{"formula": "CdBa2O3", "sg": "Immm", "xc": "LDA", "electron band mass [m_e]": 0.33}
{"formula": "BiLa3As", "sg": "Pnma", "xc": "r2SCAN+rVV10", "DOS at the Fermi level [per eV per atom]": 0.51}
{"formula": "AsNO", "sg": "P32", "xc": "HSE06+BSE", "lowest direct exciton binding energy [eV]": 0.532, "lowest bright exciton energy [eV]": 3.641, "refractive index at λ = 589 nm from the Bethe–Salpeter equation": 2.143}
{"formula": "InPt4Zr", "sg": "Cmcm", "xc": "r²SCAN", "plasma energy [eV]": 3.54, "Fermi velocity vF (rms) [×10⁵ m/s]": 5.41, "ρ0λ product [×10⁻¹⁶ Ω m²]": 23.8, "minimum plasma energy ħω_p [eV]": 2.69, "highest plasma frequency ωp in any direction [eV]": 4.25, "figure of merit ρλ along the optimal transport axis [×10⁻¹⁶ Ω m²]": 17.7}